First-principles data

According to PET-MAD-S 1.6 (machine-learned potential), rhombohedral As1 In5 P3 Sb1 (R3m, #160) has a bulk modulus of 58 GPa. According to r²SCAN+rVV10, Cu2HgSn2O4 (P-3m1) has a calculated band gap of 0.00 eV. According to r2SCAN meta-GGA, monoclinic B2 Dy2 Na2 O10 Te1 (P2_1/c, #14) (for T = 600 K) has a lattice thermal conductivity (a) of 1.5 W/(m K), a lattice thermal conductivity (b) of 1.9 W/(m K) and a lattice thermal conductivity (c) of 2.2 W/(m K). At the r²SCAN + spin-orbit coupling level, Cd2OS (Cm) (remark: The undoped crystal's own electrons and holes change the coefficient by 10 μV/K or more up to 10¹⁸ per cm³ at 600 K and up to 10¹⁹ at 900 K, and the second set's often at heavier doping and lower temperature too. Those values, of which some even have their sign reversed, hang on the gap, and on giving electrons and holes the same relaxation time. r2SCAN usually makes a gap too narrow. HSE06 gives these bands a gap of 1.19 eV) shows a undoped carriers of each sign (300 K) of 1.9e+14 per cm³, a undoped carriers of each sign (600 K) of 1.3e+17 per cm³ and a undoped carriers of each sign (900 K) of 1.6e+18 per cm³. According to r2SCAN meta-GGA, orthorhombic In2 Sc5 Si2 (Cmce, #64) has a magnetic moment of 0.00 μB/atom. At the DFT (PBEsol) level, SrSn2 (R-3m) shows a formation energy of -0.54 eV/atom. At the r²SCAN+rVV10 with HSE06 band edges level, I222 Ag2BaSnS4(010) on P63/m LaBr3(10-10) shows a valence offset (film less substrate) of 2.31 eV and a conduction offset (film less substrate) of -0.78 eV. At the r2SCAN meta-GGA level, orthorhombic C1 Hf3 Sb1 (Cmcm, #63) shows a mean interband ε2 from 800 to 2500 nm of 27. According to rVV10, trigonal Ge1 Pb1 Sn1 (P3m1, #156) has a formation energy of 0.22 eV/atom. At the r²SCAN+rVV10 level, C14N4Cl4F6 (P-1) shows a mean Bader charge (C) of 0.67 e, a mean Bader charge (N) of -1.23 e, a mean Bader charge (Cl) of -0.12 e and a mean Bader charge (F) of -0.67 e. According to r2SCAN meta-GGA, orthorhombic Ba3 In11 (Immm, #71) has a nearest neighbours (In–In) of 2.93 Å and a nearest neighbours (Ba–In) of 3.60 Å. According to HSE06 hybrid DFT, 33R-silicon carbide(10-11) surface (terminated by SiC over SiC and SiC, from the bulk band edges) has a surface electron affinity of 3.45 eV. Experiment gives SiC (4H, P63mc) a surface electron affinity of 3.2 eV. At the r2SCAN meta-GGA level, tetragonal Ca1 Cu1 Rh1 Si2 (I-4m2, #119) shows an interband ε2 (3 eV) of 7.8 and an interband ε2 (5 eV) of 6.5. At the r²SCAN+rVV10 level, orthorhombic ordered Hg0.5Cd0.5Te(010) surface (Pmn2_1, #31) (terminated by half a layer of HgTe over HgTe, from the bulk band edges) shows a surface ionization energy of 5.19 eV. According to r2SCAN meta-GGA, orthorhombic Pd1 Pt1 Rh1 (Pmmn, #59) has a permittivity at 633 nm (ε1) of -29 and a permittivity at 633 nm (ε2) of 23. According to r²SCAN+rVV10, triclinic C8H12Cl4FeN6 (P-1, #2) has an electron mass (at 9° from [101]) of 5.6 m_e and an electron mass (at 13° from [110]) of 25 m_e. At the r2SCAN meta-GGA level, rhombohedral Br3 Li6 Se4 Ta1 (R3, #146) shows a shear modulus of 9 GPa and a Young's modulus of 24 GPa. According to DFT (PBEsol), monoclinic Al1 Na1 Se2 Sn1 Te2 (C2, #5) has a volume of 32.1 Å³/atom. According to r2SCAN meta-GGA, tetragonal Pt2 Si2 Ti1 Zr1 (P-4m2, #115) (under biaxial strain of -2.4% in the (100) plane, other dimensions fixed) has a lowest optical phonon at the zone centre (negative if imaginary) of 109.0 cm⁻¹, a mean electronic relative permittivity of 15.44 and a long-wavelength refractive index (mean over directions) of 3.929. At the r2SCAN meta-GGA level, a RhTe/Ge(001) Schottky junction shows an interface energy of 0.30 J/m². According to r²SCAN with HSE06 band edges, an Al substitutional on Zn in tetragonal silver zinc tin sulfide (I-42m, #121) (at the defect's most favorable μ limit) has a formation energy with Fermi level at valence band top (charge +1) of -0.39 eV, a formation energy with Fermi level at valence band top (charge 0) of 0.93 eV and a formation energy with Fermi level at valence band top (charge -1) of 2.78 eV. According to r2SCAN meta-GGA, Bi4Ge3O12 (I-43d) has an electron effective mass of 1.80 m_e. At the r²SCAN+rVV10 level, monoclinic ordered Sn0.75Ge0.25S (Pm, #6) (for T = 300 K) shows a median speed (heat carriers along the best direction) of 1.4 km/s and a median lifetime (heat carriers along the best direction) of 7.5 ps. At the r²SCAN+rVV10 level, the RbCaF3(100)/Rb2CaH4(001) interface, lattice match 2 shows a work of separation of 0.363 J/m², a shortest distance across of 2.29 Å and an interface dipole of -0.674 eV. At the HSE06 hybrid DFT level, rhombohedral terbium aluminum borate (R32, #155) (remark: 4f levels left out) shows a calculated band gap of 7.43 eV. According to r²SCAN with HSE06 band edges, a vacancy on the Zn sublattice in rhombohedral ordered ZnSe0.8S0.2 (R3m, #160) (3a site (0, 0, 0.2), most favorable growth conditions for the defect) (remark: further charges may be stable) has a formation energy with Fermi level at valence band top (charge +4) of 2.57 eV, a formation energy with Fermi level at valence band top (charge +3) of 1.93 eV, a formation energy with Fermi level at valence band top (charge +2) of 1.82 eV, a formation energy with Fermi level at valence band top (charge 0) of 2.22 eV, a formation energy with Fermi level at valence band top (charge -1) of 2.31 eV and a formation energy with Fermi level at valence band top (charge -2) of 3.41 eV. According to r²SCAN + spin-orbit coupling, electrons in the conduction band of B32 LiGa (remark: The undoped crystal's own electrons and holes change the coefficient by 10 μV/K or more up to 10²¹ per cm³ at 300 K, up to 10²¹ at 600 K and up to 10²¹ at 900 K, and the second set's often at heavier doping and lower temperature too. Those values hang on the overlap, and on giving electrons and holes the same relaxation time. r2SCAN can close a real gap. HSE06 gives these bands no gap) has a highest power factor over relaxation time (300 K) of 22 ×10¹⁰ W/(m K² s), a highest power factor over relaxation time (600 K) of 62 ×10¹⁰ W/(m K² s) and a highest power factor over relaxation time (900 K) of 94 ×10¹⁰ W/(m K² s). At the r2SCAN meta-GGA level, hexagonal C1 Sc2 Se1 (P6_3/mmc, #194) shows a field gradient Vzz (Se) of 5.50 ×10²¹ V/m² and a field gradient's asymmetry (Se) of 0.00. At the r²SCAN+rVV10 level, orthorhombic Ge4 Y3 (Cmcm, #63) shows a shear modulus of 56 GPa and a Young's modulus of 137 GPa. According to r²SCAN+rVV10, orthorhombic B3 C1 Nb3(010) surface (Cmcm, #63) has a surface energy of 2.63 J/m2. At the r²SCAN+rVV10 level, monoclinic K1 Ra1 S4 Ta1 (P2_1/m, #11) shows a calculated least direct gap of 2.94 eV and a calculated band gap with spin-orbit coupling of 2.92 eV. According to r2SCAN meta-GGA, BaFe2GeSe6 (P32) has a formation energy of -0.79 eV/atom.